Simulation summary

Q: What does PET-OMat-S (machine-learned potential) give for C54 titanium disilicide?
A: The unit cell volume (Z = 8) is 339.3 Å³ and the volume per atom is 14.14 Å³.

Task: estimate the MACE-MPA-0 (machine-learned potential) result for TiTa<sub>2</sub>SiC<sub>4</sub> (P3m1).
Answer: unit-cell volume 102.6 Å³ and number of atoms in the cell 8

Q: What does DFT (PBEsol) give for MnPbBaO<sub>4</sub> (I4mm) (remark: doubtful: it relaxed to a cell whose proportions differ from the given one's by over 8%)?
A: The unit-cell volume is 191.9 Å³ and the number of formula units Z is 2.

Q: What does EAM (force field) give for Co<sub>4</sub>AlNiPt<sub>4</sub> (Cmmm)?
A: The unit cell volume (Z = 2) is 258.6 Å³.

Q: What does r2SCAN meta-GGA give for Al<sub>2</sub>MnSe<sub>2</sub>S<sub>2</sub> (C2)?
A: The cell volume V (14 atoms) is 328.3 Å³ and the volume per atom is 23.45 Å³.

Q: What does HISS give for GaNbTaB (Cm)?
A: The unit cell volume is 236.7 Å³ and the number of atoms in the cell is 16.

Task: estimate the DFT-LDA result for Ba3GaO (Pm-3m).
Answer: volume of the conventional unit cell (5 atoms) 149.9 Å³

Q: What does rev-vdW-DF2 give for PtK<sub>2</sub>C<sub>2</sub> (P-3m1)?
A: The conventional cell volume is 117.7 Å³, the number of formula units Z is 1 and the volume per atom is 23.54 Å³.

Q: What does r2SCAN meta-GGA give for the sodium gallium telluride NaGaTe₂ (No. 122)?
A: The unit cell volume is 541.9 Å³, the number of formula units Z is 4 and the volume per atom is 33.87 Å³.

Task: estimate the DFT (PBEsol) result for trirutile zinc tantalate.
Answer: unit cell volume (Z = 2) 206.5 Å³ and volume per atom 11.47 Å³

Q: What does rev-vdW-DF2 give for PtZr<sub>2</sub>S<sub>6</sub> (C2/m)?
A: The volume of the conventional unit cell (18 atoms) is 389.3 Å³.

Q: What does r2SCAN+rVV10 give for C<sub>17</sub>H<sub>12</sub>Br<sub>2</sub>S<sub>5</sub> (P-1)?
A: The unit cell volume (72 atoms) is 935.3 Å³.

Task: estimate the r2SCAN meta-GGA result for wurtzite GaP (P63mc).
Answer: unit cell volume 80.89 Å³ and number of atoms in the cell 4

Q: What does DFT (PBEsol) give for MoTiNb<sub>2</sub>C<sub>4</sub> (I-4m2)?
A: The unit-cell volume is 168.1 Å³, the number of atoms in the cell is 16 and the volume per atom is 10.51 Å³.

Task: estimate the HSE06 hybrid DFT result for Al<sub>4</sub>Cu<sub>4</sub>NiCoPt<sub>2</sub>Ta<sub>4</sub> (I-42m).
Answer: unit cell volume 453.6 Å³, number of atoms in the cell 32 and volume per atom 14.17 Å³

Task: estimate the DFT (PBEsol) result for face-centered cubic niobium metal.
Answer: cell volume 72.29 Å³ and number of atoms in the cell 4